First-principles data

crystal  symmetry  system  theory  remark  result  experimental value
La3Si2  P4/mbm, #127  -  BEEF-vdW  -  a-axis length 7.930 Å; c-axis lattice parameter 4.451 Å  a = 7.87, c = 4.5 Å
Ag2MgSiS4  I-42m, #121  -  DFT-r2SCAN  -  crystal density 3.80 g/cm3; decomposition energy ΔE_d (compound minus competing phases) 29 meV atom⁻¹; energy of cohesion 3.74 eV atom⁻¹  -
Ta3MoAsP3  Amm2  V substituting for Mo, 25% V  DFT-PBEsol  -  DOS near E_F (about ±0.4 eV) 0.310 states/eV per atom  -
Cu3BrF4  P-1, #2  -  r2SCAN+U  -  avg. Bader vol. (Cu) 11.4 Å³; avg. Bader vol. (Br) 28.9 Å³; avg. Bader vol. (F) 12.9 Å³  -
KGa2Mo6N9  P-6m2, #187  -  DFT-r2SCAN  -  V/N 10.5 Å³ per atom  -
Pd9AlIn2  Immm, #71  -  DFT-PBEsol  -  DOS near E_F (about ±0.4 eV) 0.557 states/eV per atom; arithmetic mean of the Voigt and Reuss shear moduli 50.41 GPa; E_VRH 138.2 GPa; highest phonon frequency at q = 0 for the cell used in the calculation 251.6 cm-1; alloy formation enthalpy from the I4/mmm parent compounds Pd3In and Pd3Al 1.076 meV atom⁻¹; Poisson's ratio (Voigt–Reuss–Hill average) 0.370  -
Sc3Zr4Ti  Pmm2  -  DFT-r2SCAN  -  C11 142 GPa; C12 45.2 GPa; C13 50.3 GPa; C22 125 GPa; C23 56.7 GPa; C33 133 GPa  -
a-Nb0.53Ba0.27Si0.2O1.995  -  -  r2SCAN+rVV10  a learned potential made the glass  mass per unit volume 4.417 g/cm3; E-modulus 57.759 GPa; mean cationic coordination number ⟨CN⟩ 5.912; mean bond length ⟨d⟩ 2.237 Å; formation energy -3.044 eV atom⁻¹  -
Pt6GaSi  I-42m  -  DFT-r2SCAN  -  absorptive part of the interband relative permittivity at 0.5 eV 34; absorptive part of the interband relative permittivity at 0.75 eV 32; absorptive part of the interband relative permittivity at 1 eV 33; absorptive part of the interband relative permittivity at 1.25 eV 34; absorptive part of the interband relative permittivity at 1.5 eV 35; absorptive part of the interband relative permittivity at 2 eV 28  -
B18Co70Fe12 amorphous alloy  -  -  DFT-r2SCAN  a learned potential made the glass  constant-volume specific heat (harmonic approximation, 500 K) 0.473 J/g·K; constant-volume specific heat (harmonic approximation, 600 K) 0.481 J/g·K  -
Ba4Sb6O19  I23  Sb vacancy, in the growth that favours it most  r2SCAN with HSE06 band edges  -  formation energy with the Fermi level at midgap 7.52 eV  -
BaTiO3  Amm2  O vacancy, site 4e at 0.5 0.24 0.27  DD-RSH-CAM  further charges may be stable; By its imaginary polar vibration the perfect crystal would distort at 0 K, and these numbers are for the undistorted form  (+2/+1) double donor level above the valence band 3.73 eV  -
CaZnGe  P63/mmc, #194  (11-20) surface plane, 6.4 Å thin film  r2SCAN+rVV10  -  E_surf 1.35 J m⁻²  -
ScSi2NbO8  I-4  Bi substituting for Si (site 2 of 2), 1 in 4  DFT-HSE06  doubtful: it includes the strain energy of another functional's geometry  substitution energy 7.30 eV  -
CaCeFeN3  P21/m, #11  -  DFT-r2SCAN  -  effective electron mass in the c direction 4.3 m_e; electron effective mass along b 14 m_e; effective electron mass along a* 19 m_e  -
La2Pd4InSn  P-3m1, #164  -  DFT-r2SCAN  -  absorptive part of the interband relative permittivity at 3 eV 9.9; absorptive part of the interband relative permittivity at 5 eV 7.9  -
TlI-type tin monosulfide  -  native Sn interstitial (Sn_i)  a hydrogen-like model (on r2SCAN+rVV10's band mass)  a hydrogen-like estimate  DD-RSH-CAM donor ionization energy 0.00 eV; DD-RSH-CAM energy separation between the deepest defect level and the nearer of the VBM and CBM 0.00 eV  -
CaGeO3 wollastonite  P-1  -  DFT-r2SCAN  -  energy above the hull (EAH) 12 meV atom⁻¹; energy of cohesion 5.42 eV atom⁻¹; crystal density 3.69 g/cm3  density 3.75 g/cm³ (wollastonite type)
Tc2P3  C2/m, #12  hole-type charge carriers  r2SCAN + SOC  The undoped crystal's own electrons and holes change the coefficient by 10 μV/K or more up to 10²¹ per cm³ at 300 K, up to 10²¹ at 600 K and up to 10²¹ at 900 K, and the second set's often at heavier doping and lower temperature too. Those values hang on the overlap, and on giving electrons and holes the same relaxation time. r2SCAN can close a real gap. HSE06 gives these bands no gap  S at carrier concentration 1e+18 cm⁻³ and T = 900 K 7 uV/K; S at carrier concentration 1e+19 cm⁻³ and T = 900 K 7 uV/K; S at carrier concentration 1e+20 cm⁻³ and T = 900 K 7 uV/K; S at carrier concentration 1e+21 cm⁻³ and T = 900 K 7 uV/K  -
BaHgSe2  Amm2, #38  under uniaxial strain of +1% in the [100] direction  DFT-PBEsol  -  strain energy per atom 0.469 meV atom⁻¹; uniaxial stress σ (positive in tension) 0.495 GPa  -
W3Cr5  Amm2, #38  -  r2SCAN + SOC  -  MAE/V 0.68 MJ/m³; anisotropy energy E_ani 0.095 meV per magnetic atom  -
In(001)/1L-MoS2 contact  -  -  r2SCAN+rVV10 with HSE06 band edges  this method failed a lab check: a barrier's change between two contacts, against spectra  Schottky barrier Φ_n 0.357 eV; Schottky barrier Φ_p 1.721 eV  -
Pb3Fe2(PO4)4  P21/c, #14  -  r2SCAN + SOC  -  MAE/V 0.029 MJ/m³; anisotropy energy E_ani 0.032 meV per magnetic atom  -
C6H12Cl4N2O2Sn  P-1, #2  -  r2SCAN+rVV10 shifted to the HSE06 gap  -  n (λ = 589 nm, E at 40° to b) 1.66; refractive index n for 589 nm light polarised at 33° to the c axis 1.71; 589 nm refractive index along an indicatrix axis inclined at 31° to a 1.76  -
cubic ScS(100) deposited on hexagonal Pm(0001)  -  -  r2SCAN+rVV10  -  ideal work of separation 1.51 J m⁻²; shortest film–substrate distance 2.79 Å; ΔΦ (film relative to the substrate) -0.64 eV  -
SrNi4In2  I4/mcm, #140  (101) surface plane, 13.8 Å thin film  BEEF-vdW  -  calculated E_g 0.00 eV  -
Sr2ZrSnO6  P21/c, #14  -  DFT-r2SCAN  without LO-TO splitting  highest optical phonon frequency at Γ 777 cm-1  -
Ta4Nb2C3As3  C2/c, #15  -  DFT-r2SCAN  -  plasma energy ħω_p 4.57 eV; square root of the mean-square Fermi velocity 6.14 ×10⁵ m/s; ρ·λ 15.0 ×10⁻¹⁶ Ω m²; plasma frequency along the direction where it is lowest 4.43 eV; max. plasma freq. 4.79 eV; ρλ along the most favorable axis 14.3 ×10⁻¹⁶ Ω m²  -
Mg2Co3O8  P63mc, #186  at T = 300 K  r2SCAN+U  -  a-axis lattice thermal conductivity 29 W/m-K; lattice thermal conductivity along the b axis 29 W/m-K; κ_L,c 12 W/m-K  -
Y2NiCoO6  R-3  -  r2SCAN+U  -  magnitude of C_Q(O) 5.65 MHz; highest zero-field quadrupole resonance frequency of the O nuclei 1.67 MHz  -
Pd2AuBr6  C2/m  -  r2SCAN+rVV10  -  electron band mass 1.20 m_e  -
Zr2VAlN  P4/mmm, #123  -  DFT-r2SCAN  -  absorptive part of the interband relative permittivity at 0.5 eV 25; absorptive part of the interband relative permittivity at 0.75 eV 27; absorptive part of the interband relative permittivity at 1 eV 29; absorptive part of the interband relative permittivity at 1.25 eV 26; absorptive part of the interband relative permittivity at 1.5 eV 22; absorptive part of the interband relative permittivity at 2 eV 21  -